Calculated properties

[r2SCAN] Pd5Zn4Al [P4/mmm]: bulk modulus = 161 GPa
[r2SCAN] PtSiTi [P-62m]: calculated band gap = 0.0 eV
[r2SCAN] Mg5Rh2Pt [Pbam]: mean Bader basin volume (Mg) = 5.9 Å³, mean Bader basin volume (Rh) = 33.5 Å³, mean Bader basin volume (Pt) = 33.3 Å³
[r2SCAN+U shifted to the HSE06 gap] HgI6In2U [P1]: refractive index at 589 nm (at 31° from a) = 2.37, refractive index at 589 nm (at 58° from b) = 2.46, refractive index at 589 nm (perpendicular to the ab plane) = 2.52
[r2SCAN+D3(BJ)] Cd2O4Sn [Pbam] (remark: doubtful: it includes the strain energy of another functional's geometry): energy of formation = -1.6 eV per atom
[r2SCAN] AgCuPd [C2/m]: mean interband ε2 from 800 to 2500 nm = 15
[r2SCAN+rVV10] Br2Sn [Pnma]: mean Bader charge (Sn) = 1.19 e, mean Bader charge (Br) = -0.59 e
[PET-OMat-S (machine-learned potential)] CoGaPtTi [I-4m2], 4 GPa: lowest optical phonon at the zone centre (negative if imaginary) = 134.1 cm⁻¹
[r2SCAN with HSE06 band edges] MgO4Te [P2/c], interstitial hydrogen atom, at the chemical potentials of the host's decomposition phases (remark: further charges may be stable): formation energy with Fermi level at valence band top (charge +1) = -1.97 eV, formation energy with Fermi level at valence band top (charge -1) = 4.96 eV
[r2SCAN] MgMnSn4 [I4/mcm]: electrons per atom (filled shells, Mn 3d) = 5.7, band centre from the Fermi level (filled shells, Mn 3d) = -2.81 eV, electrons per atom (filled shells, Sn 5s) = 1.6, band centre from the Fermi level (filled shells, Sn 5s) = -6.95 eV, electrons per atom (filled shells, Sn 5p) = 2.8, band centre from the Fermi level (filled shells, Sn 5p) = -3.07 eV
[HSE06+SOC] BiInS [C2/m], electrons: highest power factor over relaxation time (300 K) = 3.2 ×10¹⁰ W/(m K² s), highest power factor over relaxation time (600 K) = 9.7 ×10¹⁰ W/(m K² s), highest power factor over relaxation time (900 K) = 26 ×10¹⁰ W/(m K² s)
[AM05] fergusonite NbO4Y [C2/c], silicon replacing niobium, on 1 of 4 sublattice sites: net spin moment of the cell = 1 μB, largest spin moment on one atom = 0.157 μB